DFT results

formula	symmetry	theory	crystal density [g/cm^3]	atomization energy per atom [eV atom⁻¹]
orthorhombic Np4O13Rb3	Cmcm	r2SCAN	7.54	5.62